First-principles data

- Sr₂AgAu₄Sn₃ (space group P-4m2): DFT (r2SCAN) density 9.63 g/cm³
- zinc-blende beryllium monosulfide (space group F-43m), uniaxially strained by -1% along [001]: HSE06+BSE (remark: doubtful: the k-points may have missed a band edge, or a crossing of bands) binding energy of the lowest direct exciton 0.406 eV
- Ti₂Pt₂Pd (space group P4/mbm), neutral missing Pd atom, 30-atom cell, chemical potentials of the pure elements: hybrid DFT (HSE06) (remark: doubtful: it includes the strain energy of another functional's geometry) defect formation energy 2.66 eV
- Mg₂Sc₃Hf (space group P4/mmm): rev-vdW-DF2 density of states within about 0.4 eV of the Fermi level 1.158 states/eV per atom